DFT results

Crystal	Symmetry	Theory	Atomic volume [Å3/atom]
ZrSi5N8	No. 166	r2SCAN	9.2
Rb4Cu6O5	P-62c	r²SCAN+U	19.0
LiIrS2	P-3m1	LDA	15.1
Chevrel phase LiMo6Se8	-	r2SCAN	20.9
LaCo2SbAs	No. 129	r2SCAN	18.6
MgPd5Si2 (magnesium palladium silicide)	No. 71	r2SCAN	15.7
Ba2Ac2Fe4O11 (barium actinium iron oxide)	No. 65	r²SCAN+U	13.4
ScZr2Ru5Si2 (scandium zirconium ruthenium silicide)	No. 127	r2SCAN	15.6
Y4Rh3	R-3m	r2SCAN	22.5
Ba2CdIn7 intermetallic	No. 115	r2SCAN	29.9
Ag5Sn intermetallic	No. 65	r2SCAN	18.3
ordered BeGeP1.5As0.5	No. 5	HSE06	17.9